When Li5Cu3Co2O10 (C2/m) is calculated with r2SCAN+U, the max. atomic moment is 1.00 μB, the magnetization is 0.00 T and the FM stabilisation energy against the most favourable competing order is -20 meV per magnetic atom.

When Y2NiRu (Pm-3m) is calculated with r²SCAN, the max. atomic moment is 0.41 μB, the magnetization is 0.01 T, the magnitude of the spin polarization at the Fermi level is 0.0 % and the FM stabilisation energy against the most favourable competing order is -3 meV per magnetic atom.